Computed values

1. orthorhombic BaMg$_5$Si$_2$ in Immm, orthorhombic: r2SCAN 5d-projected local density of states at the Fermi level per eV per barium atom 0.43, 3p-projected local density of states at the Fermi level per eV per silicon atom 0.24
2. orthorhombic MgGa$_6$Sn in Amm2, orthorhombic: r2SCAN 4s-projected local density of states at the Fermi level per eV per gallium atom 0.094, 4p-projected local density of states at the Fermi level per eV per gallium atom 0.29, 5s-projected local density of states at the Fermi level per eV per tin atom 0.086, 5p-projected local density of states at the Fermi level per eV per tin atom 0.35
3. VPd5Al in P4/mmm: r2SCAN 3d-projected local density of states at the Fermi level per eV per vanadium atom 1.20, 4d-projected local density of states at the Fermi level per eV per palladium atom 0.13, 3p-projected local density of states at the Fermi level per eV per aluminum atom 0.19
4. cubic Co$_2$CrGa in Fm-3m, cubic: r2SCAN 3d-projected local density of states at the Fermi level per eV per cobalt atom 0.42, 3d-projected local density of states at the Fermi level per eV per chromium atom 1.00, 4s-projected local density of states at the Fermi level per eV per gallium atom 0.032, 4p-projected local density of states at the Fermi level per eV per gallium atom 0.093
5. tetragonal ScMg$_{14}$Zr in P4/mmm, tetragonal: r2SCAN 3d-projected local density of states at the Fermi level per eV per scandium atom 1.72, 4d-projected local density of states at the Fermi level per eV per zirconium atom 2.44
6. tetragonal Cr$_3$Ir$_5$ in I4/mmm, tetragonal: r2SCAN 3d-projected local density of states at the Fermi level per eV per chromium atom 0.67, 5d-projected local density of states at the Fermi level per eV per iridium atom 0.57
7. Mg5MnAg6 in Immm: r2SCAN 3d-projected local density of states at the Fermi level per eV per manganese atom 0.46, 4d-projected local density of states at the Fermi level per eV per silver atom 0.027
8. hexagonal Gd$_2$Tl in P6$_3$/mmc, hexagonal: r2SCAN 5d-projected local density of states at the Fermi level per eV per gadolinium atom 0.92, 4f-projected local density of states at the Fermi level per eV per gadolinium atom 0.025, 6s-projected local density of states at the Fermi level per eV per thallium atom 0.016, 6p-projected local density of states at the Fermi level per eV per thallium atom 0.38
9. rhombohedral Rh$_2$AuGe$_4$ in R-3m, rhombohedral: r2SCAN 4d-projected local density of states at the Fermi level per eV per rhodium atom 0.46, 5d-projected local density of states at the Fermi level per eV per gold atom 0.12, 4s-projected local density of states at the Fermi level per eV per germanium atom 0.090, 4p-projected local density of states at the Fermi level per eV per germanium atom 0.32
10. Ta12Sn3Sb in Pmmm: r2SCAN 5d-projected local density of states at the Fermi level per eV per tantalum atom 1.17, 5s-projected local density of states at the Fermi level per eV per tin atom 0.017, 5p-projected local density of states at the Fermi level per eV per tin atom 0.16, 5s-projected local density of states at the Fermi level per eV per antimony atom 0.013, 5p-projected local density of states at the Fermi level per eV per antimony atom 0.10
11. orthorhombic Ti$_4$NbRu$_3$ in Pmmm, orthorhombic: r2SCAN 3d-projected local density of states at the Fermi level per eV per titanium atom 0.63, 4d-projected local density of states at the Fermi level per eV per niobium atom 1.45, 4d-projected local density of states at the Fermi level per eV per ruthenium atom 0.29
12. tetragonal CaNi$_2$RhB in P4/mmm, tetragonal: r2SCAN 3d-projected local density of states at the Fermi level per eV per calcium atom 0.019, 3d-projected local density of states at the Fermi level per eV per nickel atom 0.11, 4d-projected local density of states at the Fermi level per eV per rhodium atom 0.074, 2p-projected local density of states at the Fermi level per eV per boron atom 0.084
13. tetragonal La$_2$Zn$_7$Ga in P-4m2, tetragonal: r2SCAN 5d-projected local density of states at the Fermi level per eV per lanthanum atom 1.37, 4f-projected local density of states at the Fermi level per eV per lanthanum atom 0.10, 3d-projected local density of states at the Fermi level per eV per zinc atom 0.012, 4s-projected local density of states at the Fermi level per eV per gallium atom 0.025, 4p-projected local density of states at the Fermi level per eV per gallium atom 0.39
14. orthorhombic HfZrTiIr in Imm2, orthorhombic: r2SCAN 5d-projected local density of states at the Fermi level per eV per hafnium atom 0.52, 4d-projected local density of states at the Fermi level per eV per zirconium atom 0.74, 3d-projected local density of states at the Fermi level per eV per titanium atom 0.90, 5d-projected local density of states at the Fermi level per eV per iridium atom 0.34
15. tetragonal NbPd$_6$Cu in P4/mmm, tetragonal: r2SCAN 4d-projected local density of states at the Fermi level per eV per niobium atom 0.89, 4d-projected local density of states at the Fermi level per eV per palladium atom 0.54, 3d-projected local density of states at the Fermi level per eV per copper atom 0.43
16. tetragonal Ba$_2$Mg$_4$Ge$_3$Bi in P-4m2, tetragonal: r2SCAN 5d-projected local density of states at the Fermi level per eV per barium atom 0.066, 4s-projected local density of states at the Fermi level per eV per germanium atom 0.012, 4p-projected local density of states at the Fermi level per eV per germanium atom 0.32, 6s-projected local density of states at the Fermi level per eV per bismuth atom 0.034, 6p-projected local density of states at the Fermi level per eV per bismuth atom 0.24
17. tetragonal Cu$_{12}$Zn$_3$Ge in P4/mmm, tetragonal: r2SCAN 3d-projected local density of states at the Fermi level per eV per copper atom 0.091, 3d-projected local density of states at the Fermi level per eV per zinc atom 0.006, 4s-projected local density of states at the Fermi level per eV per germanium atom 0.071, 4p-projected local density of states at the Fermi level per eV per germanium atom 0.46
18. rhombohedral Pu$_2$Ir$_3$Zn in R-3m, rhombohedral: r2SCAN 6d-projected local density of states at the Fermi level per eV per plutonium atom 0.38, 5f-projected local density of states at the Fermi level per eV per plutonium atom 2.23, 5d-projected local density of states at the Fermi level per eV per iridium atom 0.54, 3d-projected local density of states at the Fermi level per eV per zinc atom 0.027
19. monoclinic Zr$_2$CuIn$_3$ in Cm, monoclinic: r2SCAN 4d-projected local density of states at the Fermi level per eV per zirconium atom 0.58, 3d-projected local density of states at the Fermi level per eV per copper atom 0.067, 5s-projected local density of states at the Fermi level per eV per indium atom 0.011, 5p-projected local density of states at the Fermi level per eV per indium atom 0.086
20. orthorhombic CoSnSb in Pmn2$_1$, orthorhombic: r2SCAN 3d-projected local density of states at the Fermi level per eV per cobalt atom 0.47, 5s-projected local density of states at the Fermi level per eV per tin atom 0.029, 5p-projected local density of states at the Fermi level per eV per tin atom 0.36, 5s-projected local density of states at the Fermi level per eV per antimony atom 0.025, 5p-projected local density of states at the Fermi level per eV per antimony atom 0.42
21. Y4Ni10Ga21 in C2/m: r2SCAN 4d-projected local density of states at the Fermi level per eV per yttrium atom 0.38, 3d-projected local density of states at the Fermi level per eV per nickel atom 0.32, 4s-projected local density of states at the Fermi level per eV per gallium atom 0.038, 4p-projected local density of states at the Fermi level per eV per gallium atom 0.18
22. monoclinic AgBi$_2$GeTe$_4$ in P2/m, monoclinic: r2SCAN+rVV10 4d-projected local density of states at the Fermi level per eV per silver atom 0.016, 6s-projected local density of states at the Fermi level per eV per bismuth atom 0.008, 6p-projected local density of states at the Fermi level per eV per bismuth atom 0.99, 4s-projected local density of states at the Fermi level per eV per germanium atom 0.023, 4p-projected local density of states at the Fermi level per eV per germanium atom 1.04, 5s-projected local density of states at the Fermi level per eV per tellurium atom 0.061
23. monoclinic FeNbS$_5$ in P2$_1$/m, monoclinic: r2SCAN+rVV10 3d-projected local density of states at the Fermi level per eV per iron atom 0.21, 4d-projected local density of states at the Fermi level per eV per niobium atom 0.50, 3p-projected local density of states at the Fermi level per eV per sulfur atom 0.14
24. La2IrIn in Cmcm: r2SCAN 5d-projected local density of states at the Fermi level per eV per lanthanum atom 0.61, 4f-projected local density of states at the Fermi level per eV per lanthanum atom 0.066, 5d-projected local density of states at the Fermi level per eV per iridium atom 0.16, 5s-projected local density of states at the Fermi level per eV per indium atom 0.026, 5p-projected local density of states at the Fermi level per eV per indium atom 0.60
25. Sc2CuN in Cmcm: r2SCAN 3d-projected local density of states at the Fermi level per eV per scandium atom 0.78, 3d-projected local density of states at the Fermi level per eV per copper atom 0.093, 2p-projected local density of states at the Fermi level per eV per nitrogen atom 0.087
26. tetragonal AgSn$_2$GeAs$_4$ in I-42m, tetragonal: r2SCAN+rVV10 4d-projected local density of states at the Fermi level per eV per silver atom 0.035, 5s-projected local density of states at the Fermi level per eV per tin atom 0.17, 5p-projected local density of states at the Fermi level per eV per tin atom 0.19, 4s-projected local density of states at the Fermi level per eV per germanium atom 0.11, 4p-projected local density of states at the Fermi level per eV per germanium atom 0.073, 4s-projected local density of states at the Fermi level per eV per arsenic atom 0.052
27. orthorhombic MnNi$_4$ in Immm, orthorhombic: r2SCAN 3d-projected local density of states at the Fermi level per eV per manganese atom 0.19, 3d-projected local density of states at the Fermi level per eV per nickel atom 0.71
28. rhombohedral ZrNi$_3$ in R-3m, rhombohedral: r2SCAN 4d-projected local density of states at the Fermi level per eV per zirconium atom 0.17, 3d-projected local density of states at the Fermi level per eV per nickel atom 0.24
29. hexagonal Sr$_5$In$_2$Al$_3$Sn in P-6m2, hexagonal: r2SCAN 4d-projected local density of states at the Fermi level per eV per strontium atom 0.32, 5s-projected local density of states at the Fermi level per eV per indium atom 0.025, 5p-projected local density of states at the Fermi level per eV per indium atom 0.46, 3p-projected local density of states at the Fermi level per eV per aluminum atom 0.28, 5s-projected local density of states at the Fermi level per eV per tin atom 0.012, 5p-projected local density of states at the Fermi level per eV per tin atom 0.47
30. orthorhombic VCrB in Pnma, orthorhombic: r2SCAN 3d-projected local density of states at the Fermi level per eV per vanadium atom 0.65, 3d-projected local density of states at the Fermi level per eV per chromium atom 0.54, 2p-projected local density of states at the Fermi level per eV per boron atom 0.051
31. orthorhombic V$_2$Rh$_3$Ir$_3$ in Pmmm, orthorhombic: r2SCAN 3d-projected local density of states at the Fermi level per eV per vanadium atom 0.52, 4d-projected local density of states at the Fermi level per eV per rhodium atom 0.37, 5d-projected local density of states at the Fermi level per eV per iridium atom 0.38
32. orthorhombic MgHf$_2$TiN$_4$ in Imma, orthorhombic: r2SCAN 5d-projected local density of states at the Fermi level per eV per hafnium atom 0.30, 3d-projected local density of states at the Fermi level per eV per titanium atom 1.09, 2p-projected local density of states at the Fermi level per eV per nitrogen atom 0.091